## Tl2Zn3Se4 (Ibam)
DFT (r2SCAN) results
net magnetic moment μ: 0.00 Bohr magnetons per atom

## Ga15MoSi8Te8 (#5)
r²SCAN+rVV10 results
net magnetic moment μ: 0.00 Bohr magnetons per atom

## cerium actinium nitride (CeAc2N3) (#36)
DFT (r2SCAN) results
net magnetic moment μ: 0.00 Bohr magnetons per atom

## ScIr2O6 (P-31m)
DFT (r2SCAN) results
net magnetic moment μ: 0.00 Bohr magnetons per atom

## Ca2CuO8Si2Sr (#164)
DFT (PBEsol) results
net magnetic moment μ: 0.07 Bohr magnetons per atom

## gadolinium iridium bromide (GdIrBr6) (#5)
r²SCAN+rVV10 results
net magnetic moment μ: 0.88 Bohr magnetons per atom

## intermetallic Ba2Ni5Ga4 (#69)
DFT (r2SCAN) results
net magnetic moment μ: 0.05 Bohr magnetons per atom

## hexagonal Mn5Si3
DFT (r2SCAN) results
net magnetic moment μ: 1.75 Bohr magnetons per atom

## lead iron tantalate (#25)
hybrid DFT (HSE06) results
remark: not the ground state
net magnetic moment μ: 0.50 Bohr magnetons per atom

## manganese silicide (Mn2Si) (#216)
DFT (r2SCAN) results
net magnetic moment μ: 0.06 Bohr magnetons per atom

## ordered Mg0.75Zn0.25O (#65)
hybrid DFT (HSE06) results
net magnetic moment μ: 0.00 Bohr magnetons per atom

## barium lead oxide (Ba4PbO6) (#167)
DFT (r2SCAN) results
net magnetic moment μ: 0.00 Bohr magnetons per atom

## intermetallic Co4Cu5Ni (#10), under uniaxial strain of -0.8% in the [100] direction
DFT (PBEsol) results
net magnetic moment μ: 0.70 Bohr magnetons per atom

## As2Cr3O2Sr2 (#119), pressurized to 12 GPa
PBEsol+SOC results
net magnetic moment μ: 0.34 Bohr magnetons per atom

## CrLaO6RuSr (#4)
DFT (r2SCAN) results
net magnetic moment μ: 0.00 Bohr magnetons per atom

## LuAm2TaO6 (P21/c)
DFT (r2SCAN) results
net magnetic moment μ: 0.00 Bohr magnetons per atom